Calculated properties

Formula & Symmetry & Theory & Remark & Result \\
\hline
CoPtCu & P3m1 & DFT (PBEsol) & not the ground state & volume of the conventional unit cell (Z = 1) 37.82 Å³; volume per atom 12.61 Å³ \\
LiLaBeSi & R3m & r2SCAN meta-GGA & - & volume of the conventional unit cell (hexagonal axes) 226.4 Å³; number of formula units Z 3 \\
Yb & Fm-3m & vdW-DF-cx & - & volume of the conventional unit cell (4 atoms) 130.0 Å³; volume per atom 32.51 Å³ \\
Li$_{3}$PO$_{2}$S$_{2}$ & Pca2$_{1}$ & r2SCAN meta-GGA & - & volume of the conventional unit cell 446.1 Å³; number of atoms in the cell 32; volume per atom 13.94 Å³ \\
Sc$_{10}$Zr$_{5}$Ru$_{10}$Ag$_{9}$Ga & I4 & DFT (PBEsol) & - & volume of the conventional unit cell 1192 Å³; number of formula units Z 2 \\
Ge$_{5}$Si & Imm2 & GFN1-xTB (tight binding) & - & volume of the conventional unit cell (12 atoms) 287.3 Å³ \\
spinel magnesium gallium oxide & - & DFT (PBE) & - & volume of the conventional unit cell (Z = 8) 604.8 Å³ \\
Co-Ni compound CoNi & P6$_{3}$/mmc & EAM (force field) & - & volume of the conventional unit cell (4 atoms) 44.05 Å³ \\
3C-carborundum & - & DFT (PBE) & - & volume of the conventional unit cell (Z = 4) 84.40 Å³; volume per atom 10.55 Å³ \\
platinum manganese iron oxide PtMnFeO$_{4}$ & Imma & PBE+U & - & volume of the conventional unit cell 343.3 Å³; number of formula units Z 4 \\
yttrium scandium indium phosphide YSc$_{2}$InP & P4/mmm & HSE06 hybrid DFT & - & volume of the conventional unit cell (Z = 1) 124.9 Å³; volume per atom 24.98 Å³ \\
lanthanum iridium zinc germanide La$_{2}$Ir$_{4}$ZnGe$_{3}$ & P$\bar{4}$m2 & r2SCAN meta-GGA & - & volume of the conventional unit cell (Z = 1) 186.2 Å³ \\
Cr2Co3Cu & P4/mmm & DFT (PBEsol) & - & volume of the conventional unit cell 63.18 Å³; number of atoms in the cell 6 \\
palladium silicide PdSi$_{2}$ & C2/m & DFT (PBEsol) & - & volume of the conventional unit cell (12 atoms) 184.3 Å³ \\
Co3NiSb6As6 & R-3 & DFT (PBE) & - & volume of the conventional unit cell (hexagonal axes, Z = 3) 999.4 Å³ \\
orthophosphoric acid (H$_{3}$PO$_{4}$) & P2$_{1}$/c & HSE06 hybrid DFT & - & volume of the conventional unit cell (Z = 4) 353.3 Å³ \\
Lu$_{2}$TeI$_{2}$ & R$\bar{3}$m & r²SCAN+rVV10 & - & volume of the conventional unit cell (hexagonal axes) 473.0 Å³; number of formula units Z 3; volume per atom 31.53 Å³ \\
Ba$_{4}$(Se$_{2}$)(HF$_{2}$)$_{2}$F$_{4}$ & I4/mmm & r²SCAN+rVV10 & - & volume of the conventional unit cell (Z = 2) 632.0 Å³; volume per atom 19.75 Å³ \\
rhombohedral SbI3 & R-3 & HSE06 hybrid DFT & - & volume of the conventional unit cell (hexagonal axes) 1182 Å³; number of formula units Z 6 \\
Li2AgTaSe2S2 & Fmm2 & HSE06 hybrid DFT & - & volume of the conventional unit cell 768.2 Å³; number of atoms in the cell 32 \\
GeSi$_{2}$ & I4$_{1}$/amd & GFN1-xTB (tight binding) & - & volume of the conventional unit cell (12 atoms) 273.7 Å³ \\
magnesium cadmium zinc oxide Mg$_{3}$CdZn$_{4}$O$_{8}$ & P3m1 & MACE-MPA-0+D3(BJ) (machine-learned potential) & - & volume of the conventional unit cell 199.9 Å³; number of formula units Z 1 \\
La-Ga-Al compound La$_{2}$GaAl$_{5}$ & Amm2 & HSE06 hybrid DFT & - & volume of the conventional unit cell 354.6 Å³; number of formula units Z 2 \\
Mg2Au2Al & C2/m & OFR2 & - & volume of the conventional unit cell (Z = 2) 183.9 Å³; volume per atom 18.39 Å³ \\